1. Au2CuSn4 (space group C2/m, No. 12): DFT-r2SCAN volume of the conventional unit cell (14 atoms) 315.4 Å³, volume per atom 22.53 Å³
2. Rh2PdSi2 (space group P4/mbm): r²SCAN+rVV10 volume of the conventional unit cell 132.5 Å³, number of atoms in the cell 10